Computed values

We ran HSE06 on Sr₂UVO₆ in P2₁/c, monoclinic and found that its calculated lowest direct bandgap is 3.03 eV. When Pd(001) on BaO-ended BaSnO3(001) (cubic perovskite structure) is calculated with r2SCAN+rVV10, the interface spacing is 2.40 angstrom. We ran MACE-MPA-0 (machine-learned potential) on Zr₃CuZn₂ in P4/mmm, tetragonal and found that its lowest optical-branch frequency at the BZ center (negative for an imaginary mode) is 86.70 cm-1. We ran r2SCAN on the (100) surface of Ir5Pt in Cmmm (3.8 Å film) and found that its DOS within ~0.2 eV of EF is 1.725 states/eV per atom. When LiGe2N3 in Cmc21 (temperature: 300, mass of: Li, mass: 60.0) is calculated with Boltzmann equation in the hybrid HSE06, with Li's mass set to 60, the off-diagonal share of the phonon thermal conductivity at 300 K in an HSE06 BTE calculation with the mass of one atomic species changed is 0.84 %, the relative contribution of four-phonon processes to the scattering of heat-carrying modes at 300 K, from the HSE06 Boltzmann transport equation with the atomic mass of one element modified is 5.8 %, the 50% heat accumulation mean free path Λ50 at 300 K from the Boltzmann transport equation (HSE06, mass substitution on one element) is 200.1 nm, the κ_lat(300 K) along the a axis from the BTE with HSE06 force constants and mass substitution on one element is 20.00 W m⁻¹ K⁻¹, the BTE-calculated LTC along the b axis at 300 K using the HSE06 hybrid functional with one element assigned a different mass is 23.91 W m⁻¹ K⁻¹ and the κph parallel to c at 300 K from the Peierls–Boltzmann equation at the HSE06 level, with one element assigned a different mass is 28.70 W m⁻¹ K⁻¹. We ran r2SCAN on KNaTeBr₆ in P312, trigonal and found that its mean electronic dielectric constant ε∞ is 3.347, its mean long-wavelength refractive index is 1.830 and its optical birefringence (extraordinary minus ordinary) is -0.067. We ran r2SCAN+rVV10 on C14H15F6IrO in P-1 and found that its Ir 5d electron count per atom (filled states) is 7.4, its occupied Ir 5d band center relative to the valence band maximum is -2.78 eV, its H 1s electron count per atom (filled states) is 0.7, its occupied H 1s band center relative to the valence band maximum is -5.33 eV, its C 2p electron count per atom (filled states) is 2.7 and its occupied C 2p band center relative to the valence band maximum is -5.55 eV. We ran r2SCAN+rVV10 with HSE06 band edges on a P3̄m1 MgCl₂(0001)/Pnnm RuSb₂(110) junction and found that its valence band offset Ev(MgCl₂) − Ev(RuSb₂) is -4.16 eV and its conduction band offset Ec(MgCl₂) − Ec(RuSb₂) is 2.32 eV. When a film of Fm3̄m TiN(100) on Fdd2 Ba₃P₄(110) is calculated with r2SCAN+rVV10, the minimum interfacial distance is 2.59 angstrom. We ran r2SCAN on Li₄PdZrO₆ in C2, monoclinic and found that its distance to the convex hull is 24 meV/atom, its atomization energy per atom is 4.94 eV per atom and its density is 4.64 g/cm3. We ran r2SCAN on CaIr₂Al₂ in P4/mbm, tetragonal and found that its resistivity × MFP, worst axis is 18.4 ×10⁻¹⁶ Ω m². When CaLa₂S₂F₄ in I4/mmm, tetragonal is calculated with r2SCAN+SOC, the spin splitting of the valence band is 0.00 meV, the coefficient α of the SOC-induced valence-band spin splitting is 0.00 eV Å, the magnitude of the conduction-band spin splitting is 0.00 meV and the coefficient α of the linear-in-k spin splitting in the conduction band is 0.00 eV Å. We ran r2SCAN on Sr₈O₇(O₂) in Pmma, orthorhombic and found that its weighted surface energy of the Wulff shape is 0.46 J/m^2, its percentage of total facet area from the dominant form in the equilibrium morphology is 51 %, its equilibrium morphology flatness is 2.05, its elongation of the equilibrium crystal habit is 1.02, its particle sphericity from the Wulff construction is 0.76 and its 5 nm particle formation energy is -2.723 eV per atom. We ran r2SCAN on half-Heusler HoAuPb and found that its reflectance at a wavelength of 450 nm is 53 %, its reflectance at a wavelength of 550 nm is 57 %, its reflectance at a wavelength of 633 nm is 57 % and its reflectance at a wavelength of 650 nm is 57 %. We ran r2SCAN on KMgAs in P4/nmm and found that its compression modulus is 30 GPa. We ran r2SCAN+rVV10 on glassy Hf₀.₅₉La₀.₃₂Sr₀.₀₉O₁.₀₇N₀.₄₆ (remark: a learned potential made the glass) and found that its minimum thermal conductivity κ_min at 300 K from the Cahill model is 0.75 W m⁻¹ K⁻¹, its Cahill-Pohl lower limit to the thermal conductivity at high T is 0.82 W m⁻¹ K⁻¹, its longitudinal elastic wave speed is 4.44 km s⁻¹ and its shear wave speed is 2.27 km s⁻¹.